Crystal	Space group	Functional	Result
Mo2BC	Cmcm	rev-vdW-DF2	unit cell volume (Z = 4) 165.6 Å³
NaLuS2	R-3m, No. 166	HSEsol	unit cell volume (hexagonal axes, Z = 3) 254.9 Å³; volume per atom 21.24 Å³
Co2FeIn	P4/mmm, No. 123	MACE-MPA-0 (machine-learned potential)	unit cell volume (Z = 1) 53.92 Å³
Ag2CrO3	Pnna, No. 52	PBE+U	unit cell volume 303.1 Å³; number of atoms in the cell 24
Al8V7O24(BO3)F	P1, No. 1	HSE06	unit cell volume 497.2 Å³; number of atoms in the cell 44; volume per atom 11.30 Å³
PrAu2Si2	I4/mmm, No. 139	r2SCAN	unit cell volume 192.1 Å³; number of atoms in the cell 10
In4Br3Cl	Cm, No. 8	PBE	unit cell volume 539.5 Å³; number of formula units Z 2; volume per atom 33.72 Å³
In4AlP5	R3m, No. 160	LDA	unit cell volume (hexagonal axes) 716.2 Å³; number of atoms in the cell 30
LiDy2NbO6	R3, No. 146	r2SCAN	unit cell volume (hexagonal axes) 381.9 Å³; number of formula units Z 3; volume per atom 12.73 Å³
Nd2PtGe3	Pmm2, No. 25	r2SCAN	unit cell volume (Z = 1) 133.3 Å³; volume per atom 22.22 Å³
VMo	Fd-3m, No. 227	r2SCAN	unit cell volume (16 atoms) 230.1 Å³
KU2Te6	Immm, No. 71	r2SCAN	unit cell volume (Z = 2) 630.9 Å³; volume per atom 35.05 Å³